[r2SCAN meta-GGA] LaVSi₃ in P6₃/mmc: Bader partial charge averaged over La sites = 1.48 e, Bader partial charge averaged over V sites = 0.84 e, Bader partial charge averaged over Si sites = -0.77 e
[r2SCAN+rVV10] Ba10N5Cl4F in R-3m: CBM effective mass = 0.86 m0
[r2SCAN meta-GGA] Ba₂DyNpO₆ in C2/m: m* of holes at 11° from the c-axis = 4.5 m0, effective mass of holes at 11° to the bc-plane normal = 23 m0, effective hole mass parallel to b = 40 m0
[r2SCAN+rVV10] Y₆FeTe₂ in P6̄2m: N(E_F) including spin-orbit coupling = 0.84 per eV per atom
[r2SCAN meta-GGA] SnSi₅ in C222: CBM effective mass = 0.30 m0
[r2SCAN meta-GGA] LiBa₂ReN₄ in P2₁/m: calculated E_g^dir (with SOC) = 2.19 eV
[r2SCAN meta-GGA] LiB₆C(011) slab in Amm2, 2 C termination above Li, from the bulk band edges: surface ionization energy = 5.38 eV
[r2SCAN+U+rVV10] CsCrSn2Br8 in P-1: electron effective mass along c = 0.99 m0
[r2SCAN meta-GGA] indium tellurate (In₂TeO₆) in P4₂/mnm, (100) facet: γ_surf = 1.29 J m⁻²
[r2SCAN+rVV10] Ia-3 In2O3(100) on C2221 Y3TaO7(010): shortest distance across the interface = 2.09 Å
[r2SCAN meta-GGA] YRhSb in Pnma: calculated electronic band gap = 0.00 eV
[r2SCAN meta-GGA] LaScS3 in Pnma, at 600 K: size of cubic forces relative to harmonic forces in per cent for classical thermal motion = 24, 4ph percentage of the scattering rate of heat-carrying modes = 16, tunnelling contribution as a percentage of thermal conductivity = 28